Q: What does HSE06+D3 give for a sheet of HfSnS4 (Pmc21) (1 layer)?
A: The energy of cleavage is 0.2 J/m2.

Task: estimate the r2SCAN+rVV10 result for Ba6Bi3O2 (I4/mmm).
Answer: minimum plasma frequency over all directions 0.30 eV, maximum plasma frequency over all directions 1.92 eV, a-axis plasma energy ħω_p 1.92 eV, b-axis plasma frequency 1.92 eV, ω_p,c 0.30 eV and Fermi velocity (RMS average) 2.45 10⁵ m/s

Task: estimate the DFT-r2SCAN result for Pt2ZnGa2 (P-3m1).
Answer: unit cell dimension a 4.223 angstrom, lattice constant c 5.228 angstrom, ρ 12.23 g/cc and mean nearest-neighbour distance 2.518 angstrom

Q: What does r2SCAN+rVV10 give for hexagonal WN(0001) deposited on orthorhombic GdGaO3(100) (remark: this method failed a lab check: work of separation)?
A: The W_sep is 2.63 J/m2.

Q: What does DFT-r2SCAN give for the Mössbauer hyperfine parameters of 119Sn in Ca4AuSn3 (Pmm2)?
A: The mean isomer shift δ with respect to CaSnO3 or SnO2 is 1.98 mm/s.

Q: What does r2SCAN+rVV10 give for I-copper tungsten selenide?
A: The electron band mass is 1.70 mₑ.

Q: What does r2SCAN+U+rVV10 give for KMnBrCl2 (P4/mmm)?
A: The shortest Mn–Cl bond length is 2.50 angstrom, the shortest Mn–Br bond length is 2.68 angstrom and the shortest K–Br bond length is 3.53 angstrom.

Q: What does r2SCAN and r2SCAN+rVV10 give for Cd4Te2SeS (I-42m)?
A: The ion-clamped dielectric constant is 6.89, the lattice contribution to the static dielectric constant is 3.40, the refraction index is 2.63, the Δn is 0.006, the sub-bandgap reflectance is 0.201 and the electronic contribution to the polarizability is 38.5 Å³ per formula unit.

Q: What does PBEsol+DMFT at 600 K with U = 6.5 eV and a fixed double counting give for Ca2CuNiN2 (P42/mnm) (u: 6.5, double counting: fixed, bands: pbesol, kelvin: 600)?
A: The share of the density of states projected onto magnetic ions at the poorer gap edge in dynamical mean-field theory (0 if there is no gap or a wide band sets it) is 0.00 %.

Q: What does DFT-r2SCAN give for Y2PdIn3 (Pmm2)?
A: The magnetization M is 0.0 Bohr magnetons per atom.

Task: estimate the DFT-r2SCAN result for Rh2ZrIn (I4/mmm).
Answer: ε′(633 nm) 7.5 and optical dielectric constant (imaginary part, 633 nm) 22

Q: What does DFT-r2SCAN give for Hf2Ni12Si7 (P-3)?
A: The mean atomic volume is 12 Å³/atom.

Q: What does DFT-r2SCAN give for Zr2Fe5B4 (Fmmm)?
A: The bulk modulus B is 188 GPa.

Q: What does r2SCAN+rVV10 give for C15H7FO2 (P-1)?
A: The electron DOS mass m_de is 13 mₑ, the 300 K effective density of conduction-band states N_C is 1.2e+21 cm⁻³, the splitting between the lowest and second-lowest conduction bands is 0.15 eV, the m_h* is 11 mₑ, the hole density-of-states effective mass is 8.2 mₑ and the effective density of states at the valence band edge at room temperature is 5.8e+20 cm⁻³.

Q: What does r2SCAN with HSE06 band edges give for interstitial Sr in SrTeO4 (Pbcn) (remark: further charges may be stable)?
A: The ZPL energy for hole capture by the 0 charge state is 3.02 eV, the Franck-Condon shift d_FC for capture of a hole by a center of charge 0 is 1.17 eV, the average vibrational quantum for hole capture by a center of charge 0 is 55 meV, the lower-bound Huang-Rhys factor for capture of a hole by the defect with charge 0 is 21.4, the classical nonradiative hole-trapping barrier (defect charge 0 before capture) is 0.74 eV and the E_em (radiative h⁺ capture, initial charge 0) is 1.86 eV.

Task: estimate the r2SCAN+rVV10 result for K2Ge3Cl8 (C2/m).
Answer: hole eff. mass (b direction) 2.2 mₑ, valence-band hole effective mass at an angle of 3° to c 7.4 mₑ and hole effective mass at 3° from the normal to the bc plane 21 mₑ